Br3ClF4Rb2Sc2 (space group I4mm), -1.5% (001) biaxial strain / LDA / volume per atom: 22.7 Å³/atom
C2GeInV4 (space group P-6m2) / r²SCAN / mean atoms-in-molecules (AIM) basin volume for V: 9.5 Å³ / mean atoms-in-molecules (AIM) basin volume for In: 21.5 Å³ / mean atoms-in-molecules (AIM) basin volume for Ge: 18.3 Å³ / mean atoms-in-molecules (AIM) basin volume for C: 11.0 Å³
CoNiTa4 (space group I422), uniaxially strained by +1.5% along [001] / LDA / calculated E_g: 0.00 eV
O6PdPtSr2 (space group R-3) / r²SCAN / nearest-neighbour Pt–O distance: 2.02 Å / nearest-neighbour Pd–O distance: 2.04 Å / nearest-neighbour Sr–O distance: 2.41 Å
CdHg3Te4 (space group Pmn21), T/K = 300 / r²SCAN+rVV10 / phonon frequency below which 50% of the heat is carried: 20 cm^-1 / phonon frequency below which 90% of the heat is carried: 74 cm^-1
C2CdN4Zn (space group R-3m), 2/2 SL / PET-OMat-S (machine-learned potential) / volume per atom: 12.4 Å³/atom
ZrCr4Co (space group P4/mmm) / PBEsol+SOC (remark: doubtful) / net magnetization: 0.19 μB per atom
hexagonal MoSe2(0001) with a rocksaline MgMoN2(0001) overlayer / r²SCAN+rVV10 / ideal work of separation (W_sep): 0.946 J m-2 / shortest distance across the interface: 2.71 Å / interfacial dipole: -1.13 eV
C6H6O7 (space group P212121) / r²SCAN+rVV10 / nearest-neighbour H–O distance: 0.99 Å / nearest-neighbour C–H distance: 1.09 Å / nearest-neighbour C–O distance: 1.21 Å
InO3Si (space group P-31m), T/K = 600 / r²SCAN / third-order force as a percentage of the second-order force for classical thermal displacements: 16 / 100 × τ_4ph⁻¹/τ_total⁻¹ for heat-carrying modes: 5 / Wigner coherence term as a percentage of total κ_L: 5
Fe3Ga2O16P4 (space group P-1) / r²SCAN+U / E_f: -2.25 eV/atom
SSe3Y4 (space group Pm-3m), NM calculation / r²SCAN+rVV10 / calculated E_g: 0.00 eV
Ba3Ho2OsO9 (space group P-3m1) / r²SCAN / site-projected moment m(Os), neglecting 4f moments: 0.90 Bohr magnetons
scheelite-type CaF4Zn(0 0 1) surface, outermost layer 2 F, subsurface CaZn, from the bulk band edges / r²SCAN / E_vac − E_VBM: 9.00 eV
Ga5MgPd (space group P4/mmm) / r²SCAN / elastic shear modulus: 15.2 GPa / Young's modulus: 42.8 GPa / Poisson ratio: 0.41 / density ρ: 6.48 g/cm^3 / hydrostatic bulk modulus: 77.3 GPa / elastic anisotropy (universal index): 2.7
GeSi3O8 (space group P3221), Si on Ge's site, in the growth that favours it most / r²SCAN with HSE06 band edges (remark: further charges may be stable; Its formation energy is below zero at every Fermi level, so either the crystal takes up this defect in bulk, or a competing phase that would limit it isn't listed) / formation energy in the 0 charge state with the Fermi level at the valence band maximum: -0.42 eV
Fe6Li10O32P8V (space group P1) / r²SCAN+U (remark: the magnetic order is undecided) / net magnetization: 0.05 μB per atom
AgC3Sc6 (space group P21/m) / r²SCAN / E_f: -0.51 eV/atom
ScAuGa2 (space group P4/mmm) / r²SCAN / average net Bader charge per Sc atom: 1.52 e / average net Bader charge per Au atom: -1.18 e / average net Bader charge per Ga atom: -0.17 e
HI2K (space group Pmn21) / r²SCANh / volume per atom: 38.9 Å³/atom
Ir2LaSi (space group Cmcm), Ir-193 Moessbauer spectrometry / r²SCAN / mean IS (vs. metallic Ir): 0.99 mm/s
Os3Pd4 (space group C2/m), at the lattice parameters of Fe3Pd4 / HSE12s / calculated E_g: 0.00 eV
Ge4TaZr5 (space group P4/m) / r²SCAN / interband part of Im ε(ω) at a photon energy of 3 eV: 14 / interband part of Im ε(ω) at a photon energy of 5 eV: 12
Cu4Mo5O17 (space group P-1), mobile holes (h⁺) / HSE06 + SOC (remark: The holes are so heavy that they may hop rather than move in bands, which the calculation assumes) / peak τ-scaled power factor σS²/τ at room temperature: 3.3 ×10¹⁰ W/(m K² s) / peak τ-scaled power factor σS²/τ at 600 K: 3.6 ×10¹⁰ W/(m K² s) / peak τ-scaled power factor σS²/τ at 900 K: 3.6 ×10¹⁰ W/(m K² s)
H3RbSn (space group Pnma) / r²SCAN + SOC / r2SCAN gap with SOC: 2.75 eV
Cs2SiZn (space group Cmcm) / PBEsol / E_f: -0.02 eV/atom
AgCl4Mg (space group P21/c) / r²SCAN+rVV10 / energy above the convex hull: 27 meV/atom / E_coh per atom: 3.08 eV/atom / density ρ: 3.33 g/cm^3
Ti3Rh4Ga (space group Pmma) / r²SCAN / ε′(633 nm): 7.6 / imaginary dielectric function ε_2(633 nm): 17
BiRhZr(1 0 0) surface (space group F-43m), outermost layer a half layer of Rh, subsurface ZrBi / r²SCAN / outward relaxation of surface Rh atoms relative to the slab center: -0.38 Å
Nb6Ta(1 0 0) surface (space group I4/mmm), film thickness 6.5 Å / r²SCAN (remark: doubtful: the cells may differ in a second way, such as a distortion that only some of them made, so their differences needn't come from the stated change) / near-Fermi-level density of states (DOS, window half-width ≈ 0.2 eV): 1.198 states/eV per atom
Mn2Ni3 (space group I4/mmm) / PBEsol+DMFT (remark: not the ground state) / largest persistent d-electron local moment in the paramagnet: 3.576 Bohr magnetons / highest instantaneous on-site magnetic moment of the d electrons: 3.724 Bohr magnetons
C4Cl17Gd10 (space group P-1) / r²SCAN+rVV10 / electron effective mass along a: 1.5 m_0 / electron m* at 6° relative to the c axis: 5.9 m_0